{"compound": "Ga₉Pt₂Tm₃", "space_group": "Immm", "method": "r2SCAN meta-GGA", "remark": "4f levels left out", "energy above hull [meV/atom]": 21, "states at Fermi level [per eV per atom]": 0.27, "unenhanced Sommerfeld coefficient [mJ/(mol K²)]": 8.8, "density [g/cm³]": 10.14, "formation energy with spin-orbit coupling [eV/atom]": -0.727}
{"compound": "Ba6AuN", "space_group": "P-31m", "method": "r2SCAN+rVV10", "energy above hull [meV/atom]": 81, "cohesive energy [eV/atom]": 3.10, "states at Fermi level [per eV per atom]": 1.04, "unenhanced Sommerfeld coefficient [mJ/(mol K²)]": 19.52, "density [g/cm³]": 4.30, "formation energy with spin-orbit coupling [eV/atom]": -0.357}
{"compound": "Bi₂RuY₆", "space_group": "P6̄2m", "method": "r2SCAN+rVV10", "energy above hull [meV/atom]": 7, "cohesive energy [eV/atom]": 4.86, "states at Fermi level [per eV per atom]": 0.60, "unenhanced Sommerfeld coefficient [mJ/(mol K²)]": 12.69, "density [g/cm³]": 6.94, "formation energy with spin-orbit coupling [eV/atom]": -0.638}
{"compound": "BPd₆Sr₂Zn", "space_group": "R3̄m", "method": "r2SCAN meta-GGA", "energy above hull [meV/atom]": 33, "cohesive energy [eV/atom]": 4.17, "states at Fermi level [per eV per atom]": 0.28, "unenhanced Sommerfeld coefficient [mJ/(mol K²)]": 6.7, "density [g/cm³]": 7.98}
{"compound": "Au₅Sb", "space_group": "P4/mmm", "method": "r2SCAN meta-GGA", "energy above hull [meV/atom]": 85, "cohesive energy [eV/atom]": 3.21, "states at Fermi level [per eV per atom]": 0.25, "unenhanced Sommerfeld coefficient [mJ/(mol K²)]": 3.54, "density [g/cm³]": 16.12, "formation energy with spin-orbit coupling [eV/atom]": 0.078}
{"compound": "Pd₂Sc₅", "space_group": "Ibam", "method": "r2SCAN meta-GGA", "energy above hull [meV/atom]": 53, "cohesive energy [eV/atom]": 4.56, "states at Fermi level [per eV per atom]": 0.97, "unenhanced Sommerfeld coefficient [mJ/(mol K²)]": 15.96, "density [g/cm³]": 4.96}
{"compound": "IrRhSc₂", "space_group": "P4/mmm", "method": "r2SCAN meta-GGA", "energy above hull [meV/atom]": 7, "cohesive energy [eV/atom]": 6.26, "states at Fermi level [per eV per atom]": 0.26, "unenhanced Sommerfeld coefficient [mJ/(mol K²)]": 2.44, "density [g/cm³]": 9.66, "formation energy with spin-orbit coupling [eV/atom]": -1.094}
{"compound": "As₂HfNi₇", "space_group": "I4/mmm", "method": "r2SCAN meta-GGA", "energy above hull [meV/atom]": 47, "cohesive energy [eV/atom]": 4.78, "states at Fermi level [per eV per atom]": 0.38, "unenhanced Sommerfeld coefficient [mJ/(mol K²)]": 8.8, "density [g/cm³]": 9.43, "formation energy with spin-orbit coupling [eV/atom]": -0.317}
{"compound": "Zr6CuZn", "space_group": "Pm-3", "method": "r2SCAN meta-GGA", "energy above hull [meV/atom]": 77, "cohesive energy [eV/atom]": 4.99, "states at Fermi level [per eV per atom]": 1.06, "unenhanced Sommerfeld coefficient [mJ/(mol K²)]": 19.92, "density [g/cm³]": 6.90}
{"compound": "As₅Sc₆Se", "space_group": "C2/m", "method": "r2SCAN meta-GGA", "energy above hull [meV/atom]": 0.0, "cohesive energy [eV/atom]": 5.09, "states at Fermi level [per eV per atom]": 0.19, "unenhanced Sommerfeld coefficient [mJ/(mol K²)]": 5.3, "density [g/cm³]": 4.89}
{"compound": "Ca₃Ga₃Zn₂", "space_group": "Cmcm", "method": "r2SCAN meta-GGA", "energy above hull [meV/atom]": 22, "cohesive energy [eV/atom]": 2.69, "states at Fermi level [per eV per atom]": 0.54, "unenhanced Sommerfeld coefficient [mJ/(mol K²)]": 10.16, "density [g/cm³]": 4.33}
{"compound": "KS₆Ti₃", "space_group": "R3̄", "method": "r2SCAN meta-GGA", "energy above hull [meV/atom]": 0.0, "cohesive energy [eV/atom]": 4.89, "states at Fermi level [per eV per atom]": 0.45, "unenhanced Sommerfeld coefficient [mJ/(mol K²)]": 10.6, "density [g/cm³]": 2.56}
{"compound": "Rb2PuSnTe4", "space_group": "P2/m", "method": "r2SCAN+rVV10", "energy above hull [meV/atom]": 46, "cohesive energy [eV/atom]": 3.39, "states at Fermi level [per eV per atom]": 0.59, "unenhanced Sommerfeld coefficient [mJ/(mol K²)]": 11.12, "density [g/cm³]": 5.74, "formation energy with spin-orbit coupling [eV/atom]": -1.026}
{"compound": "CrIr₄Ti₅", "space_group": "P4/mmm", "method": "r2SCAN meta-GGA", "energy above hull [meV/atom]": 84, "cohesive energy [eV/atom]": 6.28, "states at Fermi level [per eV per atom]": 0.87, "unenhanced Sommerfeld coefficient [mJ/(mol K²)]": 20.4, "density [g/cm³]": 11.99, "formation energy with spin-orbit coupling [eV/atom]": -0.733}
{"compound": "InNi₂U₂", "space_group": "P4/mbm", "method": "r2SCAN meta-GGA", "energy above hull [meV/atom]": 98, "cohesive energy [eV/atom]": 4.72, "states at Fermi level [per eV per atom]": 0.89, "unenhanced Sommerfeld coefficient [mJ/(mol K²)]": 10.50, "density [g/cm³]": 11.94, "formation energy with spin-orbit coupling [eV/atom]": -0.229}
{"compound": "As₃CuNi₄Y₂", "space_group": "P4̄m2", "method": "r2SCAN meta-GGA", "energy above hull [meV/atom]": 34, "cohesive energy [eV/atom]": 4.72, "states at Fermi level [per eV per atom]": 0.49, "unenhanced Sommerfeld coefficient [mJ/(mol K²)]": 11.5, "density [g/cm³]": 7.58}